DFT results

With r2SCAN+rVV10, we obtain for Nb2NiSe4S2 [C2/m] a plasma frequency of 2.04 eV, an rms band velocity at the Fermi level of 4.28 ×10⁵ m/s, an interconnect figure of merit ρλ of 53.3 ×10⁻¹⁶ Ω m², a minimum plasma frequency of 0.34 eV, a max. plasma freq. of 3.38 eV and a best-axis ρλ of 20.0 ×10⁻¹⁶ Ω m².